Computed values

Formula & Space group & System & Method & Change in total cell magnetisation on addition of one nitrogen atom [μ_B] \\
\hline
Ba$_2$Fe$_6$O$_{11}$ & Pnnm & interstitial nitrogen ($\mathrm{N_{i}}$) & r2SCAN+U & 1 \\